Calculated properties

La3Ga2Ge2 (C2/m) by r²SCAN → quadrupole coupling size (Ge) 16.3 MHz, highest NQR line (Ge) 2.48 MHz
Ca2 N2 Ni1 (I4/mmm, tetragonal) by r²SCAN → quadrupole coupling size (Ni) 10.0 MHz, highest NQR line (Ni) 5.01 MHz, field gradient Vzz (N) -2.28 ×10²¹ V/m², field gradient's asymmetry (N) 0.04, quadrupole coupling size (N) 1.13 MHz, highest NQR line (N) 0.857 MHz
Cu2 La3 Mg1 (P4/mmm, tetragonal) by r²SCAN → quadrupole coupling size (Cu) 1.37 MHz, highest NQR line (Cu) 0.687 MHz
Cu3 In1 S4 Ti1 (P2_1/m, monoclinic) by r²SCAN → quadrupole coupling size (Ti) 12.7 MHz, highest NQR line (Ti) 2.72 MHz
Al3 Ca2 Pd2 (C2/m, monoclinic) by r²SCAN → quadrupole coupling size (Pd) 144 MHz, highest NQR line (Pd) 40.4 MHz
Cl1 I3 Tc1 (C2/m, monoclinic) by r2SCAN+rVV10 → quadrupole coupling size (Cl) 28.2 MHz, highest NQR line (Cl) 14.1 MHz
Ca2 Mn1 Rh2 (Immm, orthorhombic) by r²SCAN → quadrupole coupling size (Mn) 66.6 MHz, highest NQR line (Mn) 19.1 MHz, field gradient Vzz (Rh) -8.20 ×10²¹ V/m², field gradient's asymmetry (Rh) 0.22
Ni2 Pd1 Te6 (P-31m, trigonal) by r2SCAN+rVV10 → quadrupole coupling size (Pd) 23.9 MHz, highest NQR line (Pd) 7.17 MHz, field gradient Vzz (Te) 11.2 ×10²¹ V/m², field gradient's asymmetry (Te) 0.47
As2 Mg1 Pd7 (I4/mmm, tetragonal) by r²SCAN → quadrupole coupling size (As) 13.6 MHz, highest NQR line (As) 6.81 MHz
Ca1 Cr1 N4 Nb2 (Cmcm, orthorhombic) by r²SCAN → quadrupole coupling size (Cr) 7.13 MHz, highest NQR line (Cr) 3.69 MHz, field gradient Vzz (Nb) 3.07 ×10²¹ V/m², field gradient's asymmetry (Nb) 0.72, quadrupole coupling size (Nb) 23.7 MHz, highest NQR line (Nb) 3.78 MHz
HfZrPd (P4/mmm) by r²SCAN → quadrupole coupling size (Zr) 12.3 MHz, highest NQR line (Zr) 3.68 MHz
Cs1 Rb1 S2 Se1 Si1 (C2/m, monoclinic) by r2SCAN+rVV10 → quadrupole coupling size (Rb) 9.58 MHz, highest NQR line (Rb) 5.10 MHz, field gradient Vzz (Si) -3.41 ×10²¹ V/m², field gradient's asymmetry (Si) 0.74, field gradient Vzz (Se) 29.4 ×10²¹ V/m², field gradient's asymmetry (Se) 0.13
Ba1 Cu1 O6 Se2 (Pmn2_1, orthorhombic) by r2SCAN+U → quadrupole coupling size (Cu) 87.0 MHz, highest NQR line (Cu) 43.5 MHz
Ba2CaAl2Sb4 (C2/m) by r2SCAN+rVV10 → quadrupole coupling size (Ca) 2.96 MHz, highest NQR line (Ca) 0.635 MHz, field gradient Vzz (Al) -1.45 ×10²¹ V/m², field gradient's asymmetry (Al) 0.22, quadrupole coupling size (Al) 5.13 MHz, highest NQR line (Al) 1.52 MHz
Mn2 S4 Sr1 (Fdd2, orthorhombic) by r²SCAN → quadrupole coupling size (Mn) 15.1 MHz, highest NQR line (Mn) 4.06 MHz
Au5 Cu1 Ga2 (Pbam, orthorhombic) by r²SCAN → quadrupole coupling size (Ga) 36.0 MHz, highest NQR line (Ga) 18.3 MHz
Ti2Cu2Au (P4/mbm) by r²SCAN → quadrupole coupling size (Cu) 11.8 MHz, highest NQR line (Cu) 6.11 MHz
Co1 Nb1 (Cmcm, orthorhombic) by r²SCAN → quadrupole coupling size (Co) 42.8 MHz, highest NQR line (Co) 8.78 MHz
Li2 Mn1 Sb1 Se4 (P2/m, monoclinic) by r²SCAN → quadrupole coupling size (Sb) 29.1 MHz, highest NQR line (Sb) 8.60 MHz
Br6 Gd1 K1 Na2 (R3, rhombohedral) by r2SCAN+rVV10 → quadrupole coupling size (Gd) 16.9 MHz, highest NQR line (Gd) 8.43 MHz
Ag3MnBr2F6 (C2/m) by r2SCAN+U → quadrupole coupling size (Br) 165 MHz, highest NQR line (Br) 84.1 MHz
Ba2 Ge1 Pd2 (Fdd2, orthorhombic) by r²SCAN → quadrupole coupling size (Pd) 228 MHz, highest NQR line (Pd) 63.8 MHz, field gradient Vzz (Ge) -3.57 ×10²¹ V/m², field gradient's asymmetry (Ge) 0.01, quadrupole coupling size (Ge) 16.9 MHz, highest NQR line (Ge) 2.82 MHz
Cr1 Cu1 O8 P2 (P2_1/m, monoclinic) by r2SCAN+U → quadrupole coupling size (Cr) 37.4 MHz, highest NQR line (Cr) 21.4 MHz
Hf6 Sc2 Zr1 (C2/m, monoclinic) by r²SCAN → quadrupole coupling size (Zr) 31.2 MHz, highest NQR line (Zr) 8.77 MHz
C11H11FN2OS (P-1, triclinic) by r2SCAN+rVV10 → quadrupole coupling size (S) 35.8 MHz, highest NQR line (S) 19.2 MHz, field gradient Vzz (F) 27.2 ×10²¹ V/m², field gradient's asymmetry (F) 0.15
Ac1 Cl1 Te1 (P4/nmm, tetragonal) by r2SCAN+rVV10 → quadrupole coupling size (Cl) 7.26 MHz, highest NQR line (Cl) 3.63 MHz
CaBr2·2H2O (C2/m) by r2SCAN+rVV10 → quadrupole coupling size (O) 9.31 MHz, highest NQR line (O) 2.57 MHz, field gradient Vzz (H) 3.86 ×10²¹ V/m², field gradient's asymmetry (H) 0.13, quadrupole coupling size (H) 0.267 MHz, highest NQR line (H) 0.209 MHz
La6CoRu (R-3) by r²SCAN → quadrupole coupling size (Co) 4.96 MHz, highest NQR line (Co) 1.06 MHz, field gradient Vzz (Ru) 0.42 ×10²¹ V/m², field gradient's asymmetry (Ru) 0.00, quadrupole coupling size (Ru) 4.65 MHz, highest NQR line (Ru) 1.39 MHz
Al1 Cs1 F6 Mg1 (Imma, orthorhombic) by r²SCAN → quadrupole coupling size (Mg) 5.68 MHz, highest NQR line (Mg) 1.70 MHz, field gradient Vzz (Al) 1.52 ×10²¹ V/m², field gradient's asymmetry (Al) 0.04, quadrupole coupling size (Al) 5.40 MHz, highest NQR line (Al) 1.62 MHz
(CNS3Br)(AsF6) (P-1) by r2SCAN+rVV10 → quadrupole coupling size (Br) 651 MHz, highest NQR line (Br) 327 MHz
Mg9InBi2 (P4/mmm) by r²SCAN → quadrupole coupling size (Bi) 20.4 MHz, highest NQR line (Bi) 3.41 MHz
Ba1 Ni9 Sc2 (R-3m, rhombohedral) by r²SCAN → quadrupole coupling size (Sc) 6.27 MHz, highest NQR line (Sc) 1.34 MHz